First-principles data

Q: What does PBEsol give for delafossite LuAgO2 in R-3m?
A: The conventional cell volume (hexagonal axes) is 184.9 Å³ and the number of formula units Z is 3.

Task: estimate the PET-MAD-S 1.6+D3(BJ) (machine-learned potential) result for CsLaCdS3 in Cmcm.
Answer: conventional cell volume (Z = 4) 731.5 Å³

Task: estimate the r2SCAN+rVV10 result for monoclinic ZrTaS4 in No. 12.
Answer: conventional cell volume 251.6 Å³ and number of atoms in the cell 12

Task: estimate the PET-MAD-S 1.6 (machine-learned potential) result for tetragonal ordered BaZr0.5Ti0.5O3 in No. 123.
Answer: conventional cell volume 138.2 Å³ and number of atoms in the cell 10

Task: estimate the r2SCAN+rVV10 result for In3GaN4 in P-43m.
Answer: conventional cell volume 115.1 Å³ and number of formula units Z 1

Task: estimate the r2SCAN+U result for triclinic titanium trichloride in No. 2.
Answer: conventional cell volume (Z = 4) 459.4 Å³

Task: estimate the r2SCAN+rVV10 result for Li2BeGeO4 in P21/c.
Answer: conventional cell volume (Z = 4) 301.4 Å³

Task: estimate the r2SCAN result for monoclinic ordered In0.5Ga0.5BN2 in No. 6.
Answer: conventional cell volume (8 atoms) 84.35 Å³

Q: What does PBEsol give for rhombohedral ordered Ga0.5Al0.5P in No. 160?
A: The conventional cell volume (hexagonal axes, 12 atoms) is 246.5 Å³ and the volume per atom is 20.55 Å³.

Task: estimate the BEEF-vdW result for W2O2I7Br in P1.
Answer: conventional cell volume 423.1 Å³ and number of atoms in the cell 12

Task: estimate the LDA result for Cd2Zn8Te3S3Se4 in Pm.
Answer: conventional cell volume (20 atoms) 465.5 Å³

Q: What does PBE+D3(BJ) give for tetragonal hafnium oxide in No. 137?
A: The conventional cell volume is 67.07 Å³, the number of formula units Z is 2 and the volume per atom is 11.18 Å³.

Task: estimate the r2SCAN result for Y5RuGe2 in Pnma.
Answer: conventional cell volume 790.7 Å³, number of formula units Z 4 and volume per atom 24.71 Å³

Q: What does PBE give for PrV4P12 in Immm?
A: The conventional cell volume (Z = 2) is 568.5 Å³ and the volume per atom is 16.72 Å³.

Task: estimate the r2SCAN+rVV10 result for monoclinic Sc2Pd5Bi3 in No. 8.
Answer: conventional cell volume 406.2 Å³ and number of formula units Z 2

Task: estimate the SCAN+rVV10 result for monoclinic GaAl3PAs3 in No. 8.
Answer: conventional cell volume 352.8 Å³ and number of formula units Z 2